Computed values

Within PW91, AgBiO3 [R-3] is found to have a unit cell volume (hexagonal axes) of 462.5 Å³ and a number of atoms in the cell of 30. Within vdW-DF-cx, hexagonal Mn$_3$Sn intermetallic [P6$_3$/mmc, No. 194] is found to have a unit cell volume (Z = 2) of 109.5 Å³. Within DFT-r2SCAN, orthorhombic lead uranium oxide PbUO$_4$ [Cmmm, No. 65] is found to have a unit cell volume of 201.1 Å³ and a number of formula units Z of 2. tetragonal lithium rhenium oxide LiReO$_4$ [I4$_1$cd, No. 110] was studied in PBE0, where its unit cell volume (Z = 16) equals 1455 Å³.